Computed values

Q: What does DFT-PBEsol give for monoclinic NiW2TiSi4 (Pm)?
A: The unit-cell volume is 108.2 Å³ and the number of formula units Z is 1.

Q: What does optB86b-vdW give for orthorhombic TaI2Br2 (Immm)?
A: The unit-cell volume (Z = 4) is 648.2 Å³.